Simulation summary

We ran r²SCAN + spin-orbit coupling on Ta<sub>3</sub>S<sub>2</sub> in No. 39 (remark: The undoped crystal's own electrons and holes change the coefficient by 10 μV/K or more up to 10²⁰ per cm³ at 300 K, up to 10²⁰ at 600 K and up to 10²¹ at 900 K, and the second set's often at heavier doping and lower temperature too. Those values hang on the overlap, and on giving electrons and holes the same relaxation time. r2SCAN can close a real gap. HSE06 gives these bands no gap) and found that its undoped Seebeck coefficient (a, 300 K) is -29 μV/K, its undoped Seebeck coefficient (a, 600 K) is -30 μV/K, its undoped Seebeck coefficient (a, 900 K) is -24 μV/K, its undoped Seebeck coefficient (b, 300 K) is 43 μV/K, its undoped Seebeck coefficient (b, 600 K) is 48 μV/K and its undoped Seebeck coefficient (b, 900 K) is 39 μV/K.
We ran r2SCAN meta-GGA on the (1 1 1) Co<sub>2</sub>ZnGa<sub>4</sub>Ge surface in No. 2 (remark: on the ZnGa2 side of (111), nearest to Co) and found that its barrier to splitting gaseous H2 in r2SCAN is 0.1 eV.
When RuCu in No. 123 (keeping the RuIr lattice) is calculated with DFT (PBEsol), the computed band gap is 0.0 eV.
We ran r²SCAN shifted to the HSE06 gap on lithium metatantalate in No. 198 and found that its refractive index at long wavelengths is 2.08, its electronic permittivity is 4.33, its refractive index at 589 nm is 2.13, its Abbe number is 30, its onset of direct absorption at 1 per μm is 5.31 eV and its computed onset above band gap is 0.14 eV. As measured, LiTaO3 (R3c) has a refractive index of 2.18 (at 633 nm, zero field) and an electronic permittivity of 4.75 (single crystal, at 500 nm, along c, square of index near 500 nm, not long-wavelength limit).
We ran HSE06+D3 on NaCrSi<sub>2</sub>O<sub>6</sub> in No. 15 and found that its net magnetic moment is 0.3 μB per atom.
When PuCoSn in P-62m is calculated with r2SCAN meta-GGA, the field gradient Vzz (Sn) is 6.35 ×10²¹ V/m² and the field gradient's asymmetry (Sn) is 0.51.
When Ga<sub>2</sub>AlBP<sub>4</sub> in No. 156 ((10-10) biaxial strain, ε = -1.5%) is calculated with GFN1-xTB (tight binding), the lowest optical phonon at the zone centre (negative if imaginary) is 61.82 cm⁻¹.
When C<sub>10</sub>H<sub>8</sub>N<sub>2</sub>O<sub>4</sub>S in No. 2 is calculated with HSE06 hybrid DFT, the computed band gap is 2.9 eV.
We ran r²SCAN+rVV10 on Ra<sub>2</sub>N<sub>2</sub>I in No. 15 and found that its states at the Fermi level is 0.34 per eV per atom.
When YMg<sub>14</sub>Zr in No. 6 is calculated with r2SCAN meta-GGA, the field gradient Vzz (Y) is -0.96 ×10²¹ V/m², the field gradient's asymmetry (Y) is 0.34, the field gradient Vzz (Zr) is -3.45 ×10²¹ V/m², the field gradient's asymmetry (Zr) is 0.93, the quadrupole coupling size (Zr) is 14.7 MHz and the highest NQR line (Zr) is 3.93 MHz.
We ran r²SCAN with HSE06 band edges on Mn incorporated on the Sc sublattice (Mn<sub>Sc</sub>) in discandium trisulfide in No. 12 (2a site at (0, 0, 0)) and found that its emission width at 300 K (hole capture at charge -1) is 0.43 eV.
When Li<sub>5</sub>Cu<sub>3</sub>Ti<sub>3</sub>GeO<sub>12</sub> in No. 2 is calculated with r²SCANh, the computed band gap is 2.4 eV.
We ran r2SCAN meta-GGA on Ti<sub>5</sub>CuBi<sub>3</sub> in No. 193 and found that its field gradient Vzz (Cu) is -0.71 ×10²¹ V/m², its field gradient's asymmetry (Cu) is 0.00, its quadrupole coupling size (Cu) is 3.79 MHz, its highest NQR line (Cu) is 1.89 MHz, its field gradient Vzz (Bi) is -15.2 ×10²¹ V/m² and its field gradient's asymmetry (Bi) is 0.59.
We ran r2SCAN meta-GGA on Ca<sub>2</sub>Ru<sub>12</sub>P<sub>7</sub> in No. 174 and found that its permittivity at 633 nm (ε1) is 3.8 and its permittivity at 633 nm (ε2) is 25.
We ran r²SCAN+rVV10 on Sr<sub>2</sub>CdAsP in No. 36 and found that its elastic constant (C11) is 107 GPa, its elastic constant (C12) is 30.8 GPa, its elastic constant (C13) is 29.6 GPa, its elastic constant (C22) is 80.9 GPa, its elastic constant (C23) is 31.2 GPa and its elastic constant (C33) is 67.2 GPa.
We ran r²SCAN+rVV10 on H3B3O6 in Pnma and found that its hole mass (along a) is 1.5 m_e, its hole mass (along b) is 10 m_e and its hole mass (along c) is 24 m_e.